Computed values

[HSE06] hexagonal LiMg₂RuH₇ in #194, Mg-on-Ru antisite (MgRu): transition level above valence band (+2/0) = 2.68 eV, transition level below conduction band (+2/0) = 1.86 eV
[HSE06] tetragonal Ga₂TeSe₂ in #109, N substitutional on Se (NSe) (remark: further charges may be stable): transition level above valence band (0/-1) = 0.54 eV, transition level below conduction band (0/-1) = 1.98 eV
[r2SCAN with HSE06 band edges] tetragonal BaDy₂PdO₅ in #127, Mg substitutional on Dy (MgDy) (remark: further charges may be stable; 4f levels left out): transition level above valence band (0/-1) = 0.64 eV, transition level below conduction band (0/-1) = 3.25 eV
[r2SCAN with HSE06 band edges] wolframite-type GaTaO4 in P2/c, F on O's site, site 4g at 0.23 0.11 0.92: transition level above valence band (+1/0) = 4.32 eV, transition level below conduction band (+1/0) = 0.82 eV
[r2SCAN with HSE06 band edges] beta-CdP2 in P43212, interstitial H: transition level above valence band (+1/-1) = 1.44 eV, transition level below conduction band (+1/-1) = 0.70 eV
[DD-RSH-CAM] tetragonal Sr₄As₂O in #139, O vacancy defect (VO) (remark: further charges may be stable): transition level above valence band (+2/+1) = 0.29 eV, transition level below conduction band (+2/+1) = 1.78 eV, transition level above valence band (+1/0) = 1.72 eV, transition level below conduction band (+1/0) = 0.35 eV
[r2SCAN] monoclinic HfO₂, Sr substitutional on Hf (SrHf) (remark: the host may rearrange around Sr_Hf(+1); the host may rearrange around Sr_Hf(0)): transition level above valence band (+1/0) = -0.08 eV
[HSE06] monoclinic Cd₃Te₂Se in #9, H interstitial (Hᵢ) (remark: further charges may be stable): transition level above valence band (+1/-1) = 1.37 eV, transition level below conduction band (+1/-1) = 0.10 eV
[HSE06] double perovskite Sr₂ZnWO₆ in #14, H interstitial (Hᵢ) (remark: The perfect crystal gains by a distortion that a defect or a carrier set off in another calculation, so it is probably unstable at 0 K, and these numbers are for the undistorted form): transition level above valence band (+1/0) = 3.85 eV, transition level below conduction band (+1/0) = 0.73 eV, transition level above valence band (0/-1) = 4.39 eV, transition level below conduction band (0/-1) = 0.20 eV
[DD-RSH-CAM] orthorhombic ZnBeTe₂ in #31, H interstitial (Hᵢ): transition level above valence band (+1/-1) = 1.04 eV, transition level below conduction band (+1/-1) = 1.83 eV
[HSE06] monoclinic AcBi₃S₆ in #11, Mn substitutional on Bi (MnBi), at (0.34, 0.25, 0.9) on a 2e lattice site: transition level above valence band (+3/0) = 0.17 eV, transition level below conduction band (+3/0) = 1.87 eV, transition level above valence band (0/-1) = 0.49 eV, transition level below conduction band (0/-1) = 1.55 eV
[DD-RSH-CAM] tetragonal Ba₂GeSb₄S₁₀ in #135, Te substitutional on Sb (TeSb), site multiplicity 8, Wyckoff letter h, frac. coords 0.13 0.41 0: transition level above valence band (+1/-1) = 1.21 eV, transition level below conduction band (+1/-1) = 0.92 eV
[HSE06] ZnAl2S4 in Fd-3m, S on Zn's site: transition level above valence band (+2/+1) = 0.60 eV, transition level below conduction band (+2/+1) = 2.83 eV, transition level above valence band (+1/0) = 0.68 eV, transition level below conduction band (+1/0) = 2.75 eV, transition level above valence band (0/-1) = 2.09 eV, transition level below conduction band (0/-1) = 1.35 eV
[r2SCAN+rVV10 with HSE06 band edges] orthorhombic BaSnS₃ in #62, Ba vacancy defect (VBa) (remark: further charges may be stable): transition level above valence band (+4/+2) = 0.33 eV, transition level below conduction band (+4/+2) = 1.36 eV, transition level above valence band (+2/0) = 0.68 eV, transition level below conduction band (+2/0) = 1.01 eV, transition level above valence band (0/-2) = 0.98 eV, transition level below conduction band (0/-2) = 0.71 eV
[PBE0] α-quartz GeO₂ in #152, pair made of a Hf substitutional on Ge and an Y substitutional on Ge (HfGe–YGe) (remark: the host may rearrange around Hf_Ge–Y_Ge(+1); a lower state of Hf_Ge–Y_Ge(+1) may be missing; the host may rearrange around Hf_Ge–Y_Ge(+2)): transition level above valence band (+2/+1) = 0.99 eV
[r2SCAN+rVV10 with HSE06 band edges] monoclinic ICl₃ in #14, Se substitutional on Cl (SeCl), at (0.29, 0.08, 0.32) on a 4e lattice site: transition level above valence band (+1/0) = 0.96 eV, transition level below conduction band (+1/0) = 1.93 eV, transition level above valence band (0/-1) = 1.66 eV, transition level below conduction band (0/-1) = 1.23 eV